Calculated properties

According to r²SCAN+rVV10, LaSbS2Br2 (P21/c) has a bulk-to-shear modulus ratio of 1.79, a longitudinal sound velocity vL of 3.11 km s⁻¹, a speed of sound (transverse waves) of 1.76 km s⁻¹, an average sound velocity of 1.96 km s⁻¹, a Debye temp. of 191 K and a minimum lattice contribution to the thermal conductivity of 0.40 W/m·K.
According to HSE06 + SOC, the In0.9375Al0.0625As0.875Sb0.125–In0.5Al0.5As0.5625Sb0.4375 heterointerface, strained to GaSb (001) has a conduction-band offset (In0.5Al0.5As0.5625Sb0.4375 minus In0.9375Al0.0625As0.875Sb0.125) of 0.742 eV, a valence-band offset (In0.9375Al0.0625As0.875Sb0.125 minus In0.5Al0.5As0.5625Sb0.4375) of -0.00161 eV, a calculated bandgap of In0.9375Al0.0625As0.875Sb0.125 of 0.250 eV and a calculated bandgap of In0.5Al0.5As0.5625Sb0.4375 of 0.990 eV.
According to LC-ωPBE, rhombohedral Mo2SSe2Te (#160) ((0001) biaxial strain, ε = -2.4%) has a calculated band-gap energy of 4.8 eV.
At the r²SCAN+rVV10 level, monoclinic TlAsBr3 (#12) shows a number of 4p electrons per bromine atom in filled states of 5.3 and a Br 4p-band center vs. VBM (occupied states) of -2.42 eV.